First-principles data

r2SCAN+rVV10 gives TaNaN2 (space group R-3m) a volume of the conventional unit cell (hexagonal axes) of 141.2 Å³ and a number of formula units Z of 3. r2SCAN predicts that Fe12NaAs6 (space group P-31m) has a volume of the unit cell (19 atoms) of 285.8 Å³.